Calculated properties

| formula | space group | case | theory | result |
|---|---|---|---|---|
| CaFeOSe | Pnma | neutral Fe vacancy, 32-atom cell | hybrid DFT (HSE06) | calculated gap between the highest occupied and lowest unoccupied levels 1.922 eV; total magnetization of the cell 4 μB; highest spin moment of any atom 3.924 μB |
| CdZn2Se3 | P21/m | sheet, 1 layer | rVV10 | energy of cleavage 0.4 J m⁻² |
| ZrN(100) covered by SrTl(100) | - | - | r2SCAN+rVV10 | work of separation 1.31 J m⁻²; shortest distance across the interface 2.65 Å; contact potential difference V<sub>CPD</sub> 1.79 eV |
| Ba<sub>4</sub>GaSbO<sub>8</sub> | Cmmm | at 300 K | DFT (r2SCAN) | lattice contribution to the thermal conductivity along a within one grain of size 100 nm 2.9 W/m·K; lattice thermal conductivity along the b axis within a single 100 nm grain 2.1 W/m·K; c-axis lattice thermal conductivity of a single 100 nm grain 2.9 W/m·K |